Computed values

PtCu2Ni4 (space group P-1) by PET-OMat-S (machine-learned potential) → unit cell volume (7 atoms) 82.59 Å³, volume per atom 11.80 Å³
La3GeSe2 (space group Immm) by r2SCAN meta-GGA → conventional cell volume 354.0 Å³, number of atoms in the cell 12
LaNi2Rh2Ge (space group Cmmm) by r2SCAN meta-GGA → volume of the conventional unit cell 189.8 Å³, number of formula units Z 2
Pt2AuAg (space group P2/m) by MACE-MPA-0 (machine-learned potential) → volume of the conventional unit cell 66.12 Å³, number of formula units Z 1, volume per atom 16.53 Å³
Hf2SiGeO8 (space group I-4m2) by r2SCAN meta-GGA → unit cell volume (24 atoms) 268.8 Å³, volume per atom 11.20 Å³
RbBi3O5 (space group P21/c) by r2SCAN meta-GGA → cell volume V (36 atoms) 704.9 Å³
Al3GaTe4 (space group I-42m) by GGA-PBE → unit-cell volume 456.9 Å³, number of formula units Z 2
rock-salt RbF (space group Fm-3m) by r2SCAN meta-GGA → volume of the conventional unit cell 179.0 Å³, number of formula units Z 4
C16H10ZnN4O2 (space group P-1) by MACE-MPA-0+D3(BJ) (machine-learned potential) (remark: doubtful: it relaxed to a cell whose proportions differ from the given one's by over 8%) → unit-cell volume 340.2 Å³, number of formula units Z 1
Sc4ZrAu (space group P4/mmm) by HSE06 hybrid DFT → cell volume V (6 atoms) 140.1 Å³
TaPt (space group Pmma) by HSE12s → unit cell volume 64.16 Å³, number of formula units Z 2, volume per atom 16.04 Å³
CsMn2F6 (space group Imma) by r2SCAN+U → volume of the unit cell (36 atoms) 596.5 Å³
Cu2HgZn2Si2Te8 (space group P-4) by HSE06 hybrid DFT → unit cell volume (15 atoms) 437.2 Å³
inyoite (CaB3O3(OH)5·4H2O) by r2SCAN meta-GGA → unit cell volume (116 atoms) 965.1 Å³
α-ZrW2O8 by GGA-PBE → cell volume V 800.4 Å³, number of atoms in the cell 44
ZrAs2 (space group P4/nmm) by r2SCAN meta-GGA → conventional cell volume (Z = 2) 115.6 Å³
SrB2S4 (space group R-3) by r2SCAN meta-GGA → volume of the conventional unit cell (hexagonal axes, 63 atoms) 1424 Å³
CuIrSnS4 (space group Imma) by r2SCAN+D3(BJ) → unit-cell volume (28 atoms) 517.7 Å³
Na3Bi(AsO4)(BO3) (space group P21/m) by r2SCAN meta-GGA → unit-cell volume 360.6 Å³, number of atoms in the cell 26
Cu2CdSnTe2S2 (space group Fmm2) by r2SCAN meta-GGA → cell volume V (32 atoms) 814.1 Å³
Mg14AlSb (space group P-6m2) by GGA-PBEsol → volume of the unit cell (Z = 1) 352.3 Å³
CuCd2AlTe4 (space group I-42m) by r2SCAN+rVV10 → unit cell volume (Z = 2) 489.6 Å³
CdSnO3 (space group Pnma) by GGA-PBEsol → unit-cell volume (Z = 4) 244.0 Å³
Cs5AgO2Te (space group P4/mmm) by GGA-PBEsol → cell volume V (9 atoms) 340.3 Å³
Cu6Ir3Pt (space group P-6m2) by GGA-PBEsol → conventional cell volume (Z = 1) 129.2 Å³
TiP2O6F2 (space group P-3) by r2SCAN+D3(BJ) → cell volume V 141.2 Å³, number of atoms in the cell 11
simple cubic Sb by RPBE+D3 → unit cell volume 29.34 Å³, number of atoms in the cell 1, volume per atom 29.34 Å³
Sn2STe (space group P4/mmm) by DFT-LDA → unit cell volume (4 atoms) 107.1 Å³, volume per atom 26.77 Å³
Li3BO3 (space group P21/c) by PBE0 → volume of the unit cell 241.4 Å³, number of atoms in the cell 28
6H-SrMnO3 (space group P63/mmc) by r2SCAN meta-GGA → unit cell volume 339.6 Å³, number of formula units Z 6
BaZr2SnS6 (space group Pmn2_1) by r2SCAN meta-GGA → cell volume V 483.6 Å³, number of formula units Z 2, volume per atom 24.18 Å³
HgAt2 (space group Cmc21) by DFT-LDA → conventional cell volume (Z = 4) 442.7 Å³